When In1 Ni5 P1 (P4/mmm, #123) is calculated with AM05, the unit cell volume is 83.84 Å³ and the number of atoms in the cell is 7.

When Hf3 Mo2 N6 W1 (R32, #155) is calculated with BEEF-vdW, the unit cell volume (hexagonal axes, 36 atoms) is 461.0 Å³.

When Ga1 Sb1 is calculated with vdW-DF2, the unit-cell volume (Z = 4) is 270.2 Å³.

We ran PBEsol on Ti4Fe2As3 (Amm2) and found that its cell volume V (Z = 2) is 251.0 Å³.

When In1 N1 Y2 (R-3m, #166) is calculated with LAK, the volume of the unit cell (hexagonal axes, 12 atoms) is 263.2 Å³.

We ran SevenNet-0 (machine-learned potential) on Cr1 N3 V1 Zr1 (P3m1, #156) and found that its volume of the unit cell (6 atoms) is 59.83 Å³.

We ran r2SCAN on Mg1 O5 Ta2 (C2/m, #12) and found that its volume of the unit cell is 1467 Å³ and its number of formula units Z is 14.

When In1 Sn1 (P4/mmm, #123) is calculated with HISS, the unit cell volume is 53.76 Å³ and the number of atoms in the cell is 2.

When Al2 Mo1 Nb1 (P4mm, #99) is calculated with r²SCAN+SOC, the unit-cell volume is 64.92 Å³ and the number of atoms in the cell is 4.

We ran PBEsol on Al4 Ge1 Ni15 (P4/mmm, #123) and found that its cell volume V (20 atoms) is 218.2 Å³.

We ran revPBE on WC-type HfS and found that its conventional cell volume (2 atoms) is 35.06 Å³ and its volume per atom is 17.53 Å³.

When C3 Ti2 W2 (R-3m, #166) is calculated with r2SCAN, the unit cell volume (hexagonal axes) is 232.3 Å³, the number of formula units Z is 3 and the volume per atom is 11.06 Å³.

We ran r2SCAN on Al1 F7 Sn1 (C222_1, #20) and found that its volume of the unit cell (36 atoms) is 452.9 Å³.

When Cu2 Pd1 Sn1 (Fm-3m, #225) is calculated with r2SCAN (remark: doubtful), the cell volume V is 235.9 Å³ and the number of atoms in the cell is 16.

When Sn2CGe (Cm) is calculated with PBEsol, the cell volume V (16 atoms) is 352.1 Å³.

When Au1 C1 Sc1 (P6_3mc, #186) is calculated with PET-MAD-S 1.6 (machine-learned potential), the cell volume is 90.61 Å³, the number of formula units Z is 2 and the volume per atom is 15.10 Å³.

When Al6 Hf1 Ti1 Tl4 (I-42m, #121) is calculated with PBEsol, the conventional cell volume (24 atoms) is 485.5 Å³ and the volume per atom is 20.23 Å³.

When Y3TiN (Pm-3m) is calculated with r2SCAN, the cell volume (Z = 1) is 112.0 Å³ and the volume per atom is 22.40 Å³.

We ran revPBE on Cd1 Mn4 O8 (C2/m, #12) and found that its cell volume (Z = 2) is 331.3 Å³.

When ZrFeSb (Pnma) is calculated with r2SCAN, the unit cell volume is 222.8 Å³ and the number of atoms in the cell is 12.

When Mg1 S2 Sn1 (P4/nmm, #129) is calculated with rVV10, the unit cell volume is 212.4 Å³, the number of formula units Z is 2 and the volume per atom is 26.54 Å³.

We ran PBE on fluorite-type AuGa2 and found that its conventional cell volume (12 atoms) is 239.5 Å³.

When Ag5 Au1 (Pm, #6) is calculated with PBEsol, the unit cell volume is 100.7 Å³ and the number of formula units Z is 1.

When Li1 N1 Sn1 (P6_3mc, #186) is calculated with optB86b-vdW, the cell volume (Z = 2) is 90.78 Å³.

When ScHf4Mo4Sn3B12 (P-3m1) is calculated with PBEsol, the unit cell volume is 576.5 Å³ and the number of formula units Z is 2.

We ran r2SCAN on Mg1 P2 Sn1 (Pna2_1, #33) and found that its unit cell volume is 400.8 Å³ and its number of formula units Z is 4.

When hcp In (P6_3/mmc, #194) is calculated with WC, the conventional cell volume (2 atoms) is 51.93 Å³.

We ran r2SCAN on Cd4 S1 Se4 Zn1 (Imm2, #44) and found that its unit cell volume is 536.1 Å³ and its number of formula units Z is 2.

When As1 Bi1 S3 (Pnma, #62) is calculated with r2SCAN, the unit cell volume (20 atoms) is 495.2 Å³.

We ran r²SCAN+rVV10 on In3 S6 Sc1 (C2/c, #15) and found that its unit cell volume is 1865 Å³, its number of formula units Z is 8 and its volume per atom is 23.31 Å³.

When ordered Ge0.75Si0.25 (P-4m2, #115) is calculated with PET-OMat-S (machine-learned potential), the unit cell volume (4 atoms) is 91.47 Å³.

When As4 Cr1 Mg5 (P-3m1, #164) is calculated with r²SCAN+rVV10, the unit cell volume is 824.0 Å³ and the number of atoms in the cell is 40.